compound & space group & functional & result \\
\hline
RhBiSb & #14 & r²SCAN & partial DOS of Rh 4d states at E$_F$ per eV and Rh atom 0.14; partial DOS of Bi 6s states at E$_F$ per eV and Bi atom 0.012; partial DOS of Bi 6p states at E$_F$ per eV and Bi atom 0.10; partial DOS of Sb 5s states at E$_F$ per eV and Sb atom 0.020; partial DOS of Sb 5p states at E$_F$ per eV and Sb atom 0.089 \\
Rb$_4$NpF$_{10}$ & #87 & r2SCAN+U & partial DOS of Np 6d states at E$_F$ per eV and Np atom 0.00; partial DOS of Np 5f states at E$_F$ per eV and Np atom 4.18; partial DOS of F 2p states at E$_F$ per eV and F atom 0.35 \\
AgIn$_8$Ga$_2$ & #71 & r²SCAN & partial DOS of Ag 4d states at E$_F$ per eV and Ag atom 0.050; partial DOS of In 5s states at E$_F$ per eV and In atom 0.13; partial DOS of In 5p states at E$_F$ per eV and In atom 0.30; partial DOS of Ga 4s states at E$_F$ per eV and Ga atom 0.13; partial DOS of Ga 4p states at E$_F$ per eV and Ga atom 0.29 \\
MgCo$_2$Ga$_3$ & #63 & r²SCAN & partial DOS of Co 3d states at E$_F$ per eV and Co atom 0.99; partial DOS of Ga 4s states at E$_F$ per eV and Ga atom 0.022; partial DOS of Ga 4p states at E$_F$ per eV and Ga atom 0.24 \\
ZrRuGe2 & Pbam & r²SCAN & partial DOS of Zr 4d states at E$_F$ per eV and Zr atom 0.67; partial DOS of Ru 4d states at E$_F$ per eV and Ru atom 0.60; partial DOS of Ge 4s states at E$_F$ per eV and Ge atom 0.015; partial DOS of Ge 4p states at E$_F$ per eV and Ge atom 0.12 \\
Ba2In4Ga3Ge & P-4m2 & r²SCAN & partial DOS of Ge 4p states at E$_F$ per eV and Ge atom 0.27 \\
Mg$_6$GaSi$_2$ & #71 & r²SCAN & partial DOS of Ga 4s states at E$_F$ per eV and Ga atom 0.072; partial DOS of Ga 4p states at E$_F$ per eV and Ga atom 0.48; partial DOS of Si 3p states at E$_F$ per eV and Si atom 0.33 \\
CaYAg$_2$ & #123 & r²SCAN & partial DOS of Ca 3d states at E$_F$ per eV and Ca atom 0.57; partial DOS of Y 4d states at E$_F$ per eV and Y atom 1.04; partial DOS of Ag 4d states at E$_F$ per eV and Ag atom 0.054 \\